With r2SCAN+rVV10, we obtain for NbP(101) [I4₁md] on Sc₂O₂S(0001) [P6₃/mmc] a minimum distance across the interface d_min of 2.04 Å and an interface dipole barrier of 0.39 eV.
With r2SCAN+rVV10, we obtain for SrRuO₃(010) [Pnma] on CrB(010) [Cmcm] a minimum distance across the interface d_min of 1.79 Å.
With r2SCAN+rVV10, we obtain for Mg(0001) [P6₃/mmc] on GeTe(100) [Fm-3m], fit 2 a minimum distance across the interface d_min of 2.82 Å and an interface dipole barrier of -0.465 eV.
Calculations on P21212 Pd7Se4(100) on Pmc21 AlGaN2(100) [wurtzite (11-20)] with r2SCAN+rVV10 yield a minimum distance across the interface d_min of 2.13 Å.
With r2SCAN+rVV10, we obtain for LiZn(100) [Fd-3m] on BaSiF₆(10-10) [R-3m] a minimum distance across the interface d_min of 1.86 Å and an interface dipole barrier of 0.67 eV.
Calculations on B₄C(010) [Cm] on Nd₂O₂S(01-11) [P-3m1] with r2SCAN+rVV10 yield a minimum distance across the interface d_min of 1.36 Å.
With r2SCAN+rVV10, we obtain for R-3m PtCoO2(0001) on Fd-3m CoAl2O4(111) a minimum distance across the interface d_min of 2.05 Å.
With r2SCAN+rVV10, we obtain for Al(100) [Fm-3m] on ZrO₂(001) [P4₂/nmc] a minimum distance across the interface d_min of 1.80 Å and an interface dipole barrier of 0.468 eV.
Calculations on Cu(100) [Fm-3m] on Ba₂CaWO₆(001) [I4/m] with r2SCAN+rVV10 yield a minimum distance across the interface d_min of 2.05 Å and an interface dipole barrier of 1.93 eV.
With r2SCAN+rVV10, we obtain for LaSe(100) [Fm-3m] on AlAs(110) [F-43m] a minimum distance across the interface d_min of 2.93 Å and an interface dipole barrier of -2.25 eV.
With r2SCAN+rVV10, we obtain for Zr(0001) [P6₃/mmc] on CaP(10-10) [P-62m] a minimum distance across the interface d_min of 2.64 Å and an interface dipole barrier of 1.90 eV.
Calculations on Cu₂GeTe₃(010) [Imm2] on MgSc₂S₄(110) [Fd-3m] with r2SCAN+rVV10 yield a minimum distance across the interface d_min of 2.29 Å and an interface dipole barrier of -0.0980 eV.
Calculations on TaN(10-10) [P-62m] on LaYO₃(110) [Pnma] with r2SCAN+rVV10 yield a minimum distance across the interface d_min of 1.87 Å and an interface dipole barrier of 2.44 eV.
With r2SCAN+rVV10, we obtain for FeNi₃(100) [Pm-3m] on Sr₃GeO(010) [Pnma] a minimum distance across the interface d_min of 1.89 Å and an interface dipole barrier of 2.23 eV.
Calculations on Ba₂HfS₄(001) [I4/mmm] on SiO₂(001) [P4₁2₁2] with r2SCAN+rVV10 yield a minimum distance across the interface d_min of 2.12 Å and an interface dipole barrier of -3.31 eV.
Calculations on Co₂MnGe(110) [Fm-3m] on SiSe₂(010) [Ibam] with r2SCAN+rVV10 yield a minimum distance across the interface d_min of 2.27 Å and an interface dipole barrier of 0.33 eV.
Calculations on Cu(100) [Fm-3m] on SrZrO₃(010) [Pnma] with r2SCAN+rVV10 yield a minimum distance across the interface d_min of 2.00 Å and an interface dipole barrier of 1.49 eV.
Calculations on YB₂(10-11) [P6/mmm] on AlF₃(01-12) [R-3c] with r2SCAN+rVV10 yield a minimum distance across the interface d_min of 2.13 Å and an interface dipole barrier of -1.63 eV.
Calculations on Ni₃Sn₄(100) [C2/m] on AlN(10-10) [P6₃mc] with r2SCAN+rVV10 yield a minimum distance across the interface d_min of 1.89 Å.
With r2SCAN+rVV10, we obtain for TaB₂(10-11) [P6/mmm] on BN(110) [F-43m] a minimum distance across the interface d_min of 1.59 Å and an interface dipole barrier of -0.77 eV.
With r2SCAN+rVV10, we obtain for FePt(100) [P4/mmm] on Cu₂SnS₃(010) [Cc] a minimum distance across the interface d_min of 2.25 Å and an interface dipole barrier of -0.864 eV.
With r2SCAN+rVV10, we obtain for Nb(100) [Im-3m] on Ca₂Ta₂O₇(100) [Fd-3m] a minimum distance across the interface d_min of 2.04 Å and an interface dipole barrier of 0.51 eV.
With r2SCAN+rVV10, we obtain for Ba₂In₂O₅(100) [Ima2] on GeO₂(110) [P4₂/mnm] a minimum distance across the interface d_min of 1.79 Å.
Calculations on SiO₂(101) [P4₁2₁2] on CdP₂(100) [Pna2₁] with r2SCAN+rVV10 yield a minimum distance across the interface d_min of 1.66 Å.
With r2SCAN+rVV10, we obtain for Pm-3m NiAl(110) on Pn-3m Cu2O(110) a minimum distance across the interface d_min of 1.85 Å.
With r2SCAN+rVV10, we obtain for Ni₂In₃(10-10) [P-3m1] on CaAl₄O₇(100) [C2/c] a minimum distance across the interface d_min of 1.90 Å and an interface dipole barrier of 1.07 eV.
Calculations on YMg(110) [Pm-3m] on SiC(110) [F-43m] with r2SCAN+rVV10 yield a minimum distance across the interface d_min of 2.23 Å and an interface dipole barrier of -1.42 eV.
With r2SCAN+rVV10, we obtain for Si(100) [Fd-3m] on BiOF(001) [P4/nmm] a minimum distance across the interface d_min of 1.83 Å and an interface dipole barrier of 1.79 eV.
With r2SCAN+rVV10, we obtain for RhTe(10-10) [P6₃/mmc] on BaTiO₃(11-20) [R3m] a minimum distance across the interface d_min of 3.08 Å and an interface dipole barrier of -0.340 eV.
With r2SCAN+rVV10, we obtain for Mo₃B₂(201) [P4/mbm] on TiS₃(001) [P2₁/m] a minimum distance across the interface d_min of 1.80 Å and an interface dipole barrier of -0.09 eV.
With r2SCAN+rVV10, we obtain for TaAs₂(100) [C2/m] on Na₂S(111) [Fm-3m] a minimum distance across the interface d_min of 2.62 Å and an interface dipole barrier of 2.77 eV.
With r2SCAN+rVV10, we obtain for TiSi₂(010) [Fddd] on PbClF(001) [P4/nmm] a minimum distance across the interface d_min of 2.58 Å and an interface dipole barrier of 0.17 eV.